Simulation summary

According to dielectric-dependent PBE0, the GaN–a-Mg0.8Al0.2O1.1 interface (remark: a learned potential made the glass) has a calculated band-gap energy of the gate insulator of 6.067 eV.

At the dielectric-dependent PBE0 level, the 4H-SiC–a-ZrO1.71N0.19 interface (remark: a learned potential made the glass) shows a calculated band-gap energy of the gate insulator of 4.74 eV.

At the dielectric-dependent PBE0 level, the InGaAs2–a-AlBN2 interface (remark: a learned potential made the glass; this method failed its lab check) shows a calculated band-gap energy of the gate insulator of 4.652 eV.

According to dielectric-dependent PBE0, the 4H-SiC–a-La0.7Al0.3O1.5 interface (remark: a learned potential made the glass) has a calculated band-gap energy of the gate insulator of 5.506 eV.

At the dielectric-dependent PBE0 level, the 4H-SiC–a-Lu0.7Al0.3O0.91N0.39 interface (remark: a learned potential made the glass) shows a calculated band-gap energy of the gate insulator of 4.12 eV.

At the dielectric-dependent PBE0 level, the InAs–a-Y0.9Hf0.1O1.55 interface (remark: a learned potential made the glass; this method failed its lab check) shows a calculated band-gap energy of the gate insulator of 5.746 eV.

At the dielectric-dependent PBE0 level, the GaN–a-Al0.8Nd0.2O0.91N0.39 interface (remark: a learned potential made the glass; 4f levels left out) shows a calculated band-gap energy of the gate insulator of 4.78 eV.

According to dielectric-dependent PBE0, the InGaAs2–a-PYO4 interface (remark: a learned potential made the glass; this method failed its lab check) has a calculated band-gap energy of the gate insulator of 8.072 eV.

At the dielectric-dependent PBE0 level, the InGaAs2–a-La0.8Ti0.2O1.6 interface (remark: a learned potential made the glass; this method failed its lab check) shows a calculated band-gap energy of the gate insulator of 5.454 eV.

According to dielectric-dependent PBE0, the GaN–a-Ta0.6Ti0.4O1.67N0.42 interface (remark: a learned potential made the glass) has a calculated band-gap energy of the gate insulator of 4.100 eV.

According to dielectric-dependent PBE0, the Si3Ge–a-SiO2 interface (remark: a learned potential made the glass; this method failed its lab check) has a calculated band-gap energy of the gate insulator of 9.830 eV.